Simulation summary

| formula | symmetry | system | theory | remark | defect formation enthalpy with the Fermi energy at midgap [eV] |
|---|---|---|---|---|---|
| KSrCoH6 | F-43m | interstitial H, in equilibrium with the phases into which the crystal would decompose | r2SCAN with HSE06 band edges | - | 0.72 |
| α-silicon nitride | P31c | Al_Si, Wyckoff position 6c at (0.09, 0.83, 0.29), growth conditions giving the defect its lowest formation energy | r2SCAN with HSE06 band edges | further charges may be stable | 0.02 |
| Sr2ZnSbP | P21/m | Al on Zn's site, in the growth that favours it most | r2SCAN+rVV10 with HSE06 band edges | - | 0.85 |
| h-BN | P63/mmc | interstitial Ta, in the growth that favours it most | r2SCAN+rVV10 with HSE06 band edges | - | 6.68 |
| delta′-strontium metasilicate | P2_1/c | La_Sr, site 4e, (x, y, z) = (0.26, 0.59, 0.34), μ limit with the lowest defect E_form | r2SCAN with HSE06 band edges | further charges may be stable | -0.64 |
| cubic ordered Mg0.25Zn0.75S | P-43m | Va_Mg, optimal growth conditions for forming the defect | r2SCAN with HSE06 band edges | further charges may be stable | 1.45 |
| SrMgSbF | P4/nmm | C on Sb's site, in the growth that favours it most | r2SCAN with HSE06 band edges | - | 2.14 |
| triclinic InSe3 | P1 | N_Se, under growth conditions most conducive to the defect, on the 1a site at (0.98, 0.73, 0.35) | r2SCAN+rVV10 with HSE06 band edges | - | 2.95 |